Computed values

C2N2 in Pbca, at 2 GPa by r2SCAN+D3(BJ) => lowest Γ-point phonon frequency excluding acoustic modes (imaginary reported as negative) 68.17 1/cm
rhombohedral Mo2CrMn3 in R-3m, +0.5% biaxial strain parallel to (0001) by HSE06 => lowest Γ-point phonon frequency excluding acoustic modes (imaginary reported as negative) 140.3 1/cm
monoclinic Al2BiAsTe4 in P2/m by PBEsol => lowest Γ-point phonon frequency excluding acoustic modes (imaginary reported as negative) -44.06 1/cm
tetragonal BeAg2SnSe4 in I-4 by PET-MAD-S 1.6 (machine-learned potential) => lowest Γ-point phonon frequency excluding acoustic modes (imaginary reported as negative) 32.41 1/cm, lattice thermal conductivity (κxx + κyy + κzz)/3 at 300 K 1.073 W m-1 K-1, lattice thermal conductivity κ⊥ (normal to c) at 300 K 1.138 W m-1 K-1, lattice contribution to the c-axis thermal conductivity at 300 K 0.942 W m-1 K-1, orientation-averaged phonon thermal conductivity at 300 K for isotopically pure material 1.077 W m-1 K-1